## InSbTe<sub>2</sub> (space group R3m)
LDA results
cell volume V (hexagonal axes): 377.1 Å³
number of formula units Z: 3
volume per atom: 31.42 Å³

## AlB2-type magnesium diboride (space group P6/mmm)
mBEEF results
volume of the conventional unit cell: 28.32 Å³
number of formula units Z: 1
volume per atom: 9.439 Å³

## Ce<sub>2</sub>Y<sub>3</sub>Sb<sub>3</sub> (space group P4/mmm)
PBE results
unit cell volume: 228.0 Å³
number of atoms in the cell: 8

## Na<sub>2</sub>SnGeCl<sub>6</sub> (space group R3)
PET-MAD-S 1.6 (machine-learned potential) results
unit cell volume (hexagonal axes): 915.7 Å³
number of formula units Z: 3
volume per atom: 30.52 Å³

## WNb<sub>3</sub>C<sub>4</sub> (space group P-6m2)
r2SCAN+D3(BJ)-ATM results
unit-cell volume: 89.69 Å³
number of atoms in the cell: 8

## Zn<sub>4</sub>SiGe<sub>3</sub>N<sub>8</sub> (space group P1)
PBEsol results
unit cell volume: 176.6 Å³
number of formula units Z: 1
volume per atom: 11.04 Å³

## Ge<sub>5</sub>C (space group Imm2)
LDA results
conventional cell volume: 221.9 Å³
number of formula units Z: 2

## Li8Sn (space group I4/mmm)
PBEsol results
unit cell volume (Z = 2): 339.0 Å³
volume per atom: 18.84 Å³

## Mg<sub>2</sub>FePtO<sub>6</sub> (space group R-3)
PBEsol results
remark: doubtful
unit-cell volume (hexagonal axes, 30 atoms): 296.1 Å³

## RbBS<sub>3</sub> (space group P2<sub>1</sub>/c)
r2SCAN results
volume of the unit cell (Z = 4): 478.6 Å³
volume per atom: 23.93 Å³

## In3HfRh8 (space group P3m1)
r2SCAN results
cell volume V: 195.0 Å³
number of formula units Z: 1

## chair graphane (CH)
SevenNet-0+D3(BJ) (machine-learned potential) results
unit-cell volume (4 atoms): 23.62 Å³

## La<sub>2</sub>Mn<sub>3</sub>FeGe<sub>4</sub> (space group P-4m2)
r2SCAN results
unit cell volume: 193.8 Å³
number of atoms in the cell: 10
volume per atom: 19.38 Å³

## ScGaO<sub>3</sub> (space group R-3)
PBEsol results
cell volume (hexagonal axes, 30 atoms): 323.1 Å³

## KInI<sub>3</sub> (space group R-3)
N12 results
conventional cell volume (hexagonal axes): 1352 Å³
number of atoms in the cell: 30

## TiPtSe2Te2 (space group Pm)
r2SCAN+rVV10 results
unit cell volume: 147.8 Å³
number of formula units Z: 1

## Pd<sub>15</sub>B<sub>2</sub> (space group P3)
r2SCAN results
conventional cell volume: 241.6 Å³
number of atoms in the cell: 17

## ZrMoWN3 (space group Cmc21)
r2SCAN results
cell volume V: 259.1 Å³
number of formula units Z: 4

## HfTiS2Se2 (space group P2/m)
HSE06+D3(BJ) results
unit cell volume: 125.6 Å³
number of atoms in the cell: 6

## CoAg6 (space group R-3m)
MACE-MPA-0 (machine-learned potential) results
cell volume (hexagonal axes, Z = 3): 358.6 Å³

## AgYZn<sub>4</sub> (space group P6/mmm)
AM05 results
conventional cell volume (6 atoms): 102.4 Å³
volume per atom: 17.06 Å³

## FeCoNiPt (space group Pmmm)
HSE12s results
conventional cell volume (4 atoms): 54.15 Å³

## ZrSiS (space group P4/nmm)
r2SCAN results
volume of the conventional unit cell (Z = 2): 102.6 Å³

## CsFeF4 (space group P4/mmm)
HSE06 results
cell volume: 103.5 Å³
number of formula units Z: 1

## KRbLaYTe<sub>4</sub> (space group P2/m)
PET-OMat-S (machine-learned potential) results
unit cell volume: 312.8 Å³
number of atoms in the cell: 8
volume per atom: 39.10 Å³

## Cd<sub>5</sub>Hg<sub>5</sub>S<sub>2</sub>Se<sub>8</sub> (space group Cm)
PBE results
cell volume V: 1182 Å³
number of formula units Z: 2

## TlHCl2 (space group P21/m)
rVV10 results
cell volume: 202.0 Å³
number of atoms in the cell: 8

## CaPdAu (space group Imma)
HSE06 results
unit cell volume (12 atoms): 242.4 Å³

## fcc copper
PBEsol results
unit cell volume: 45.43 Å³
number of atoms in the cell: 4
volume per atom: 11.36 Å³

## cubic Laves phase CaPt<sub>2</sub>
PBE results
unit cell volume: 458.5 Å³
number of atoms in the cell: 24

## KIn3As2Se2 (space group I-4m2)
r2SCAN+rVV10 results
volume of the conventional unit cell: 462.7 Å³
number of atoms in the cell: 16

## BaS3 (space group Aea2)
PBEsol+D3(BJ) results
unit cell volume: 408.9 Å³
number of atoms in the cell: 16
volume per atom: 25.56 Å³